DFT results

Rb2SO2F4 [I4/mmm] | r2SCAN+D3(BJ) | frequency of the lowest Γ-point optical mode (negative values denote imaginary frequencies): 90.22 cm⁻¹ | relative permittivity εr (electronic contribution, averaged over directions): 2.128 | mean long-wavelength refractive index: 1.459 | Δn (ne − no): 0.001
CoNi₂Ga₃ [P4/mmm, no. 123] | AM05 | frequency of the lowest Γ-point optical mode (negative values denote imaginary frequencies): 112.2 cm⁻¹
Ag₃Cd [Pm-3m, no. 221] | HSE12 | frequency of the lowest Γ-point optical mode (negative values denote imaginary frequencies): 100.9 cm⁻¹
PtCoO₂ delafossite, -1.5% (10-10) biaxial strain | GGA-PBEsol | frequency of the lowest Γ-point optical mode (negative values denote imaginary frequencies): 163.0 cm⁻¹
V₂Te [C2/m, no. 12] | PET-OMat-S (machine-learned potential) | frequency of the lowest Γ-point optical mode (negative values denote imaginary frequencies): 60.78 cm⁻¹
Be₂Br₃I [Cm, no. 8], same cell size and shape as Be₂Cl₃I | r2SCAN+D3(BJ) | frequency of the lowest Γ-point optical mode (negative values denote imaginary frequencies): 57.99 cm⁻¹
Fe₂Pt₂CuNi₂ [C2/m, no. 12] | PET-OMat-S (machine-learned potential) | frequency of the lowest Γ-point optical mode (negative values denote imaginary frequencies): 102.9 cm⁻¹
ZnGa₆SnN₈ [P-42m, no. 111] | GGA-PBEsol | frequency of the lowest Γ-point optical mode (negative values denote imaginary frequencies): 123.4 cm⁻¹
BaRh₂Sn [R-3m, no. 166], -0.75% uniaxial strain parallel to [0001] | HSE | frequency of the lowest Γ-point optical mode (negative values denote imaginary frequencies): 59.03 cm⁻¹
SrCuO₆I [P312, no. 149], -0.75% uniaxial strain parallel to [1-100] | GGA-PBEsol | frequency of the lowest Γ-point optical mode (negative values denote imaginary frequencies): 119.8 cm⁻¹
CaRhP [P-6m2] | PET-OMat-S (machine-learned potential) | frequency of the lowest Γ-point optical mode (negative values denote imaginary frequencies): 146.3 cm⁻¹
Y₃AsBi₂ [P-3m1, no. 164], same cell size and shape as Y₃PBi₂ | r²SCAN | frequency of the lowest Γ-point optical mode (negative values denote imaginary frequencies): 74.12 cm⁻¹